Task: estimate the r2SCAN with HSE06 band edges result for the hydrogen interstitial ($\mathrm{H_{i}}$) in fluorite-type BaF$_2$ (in the growth that favours it most).
Answer: defect formation energy ΔH$_D$,q (q = +1, E$_F$ = E$_V$) -3.04 eV, defect formation energy ΔH$_D$,q (q = 0, E$_F$ = E$_V$) 2.96 eV and defect formation energy ΔH$_D$,q (q = -1, E$_F$ = E$_V$) 8.18 eV

Task: estimate the r2SCAN result for triclinic Mg$_2$InGa$_4$ (P1).
Answer: Ga–Ga nearest-neighbor distance 2.53 angstrom, minimum indium–gallium bond distance d$_{min}$ 2.76 angstrom and minimum magnesium–gallium bond distance d$_{min}$ 2.79 angstrom